Simulation summary

## MgHg3S2Se2 in #160
r2SCAN results
unit cell volume (hexagonal axes): 647.1 Å³
number of atoms in the cell: 24

## InSbSTe2 in #160
PBEsol+D3(BJ) results
conventional cell volume (hexagonal axes, 15 atoms): 398.7 Å³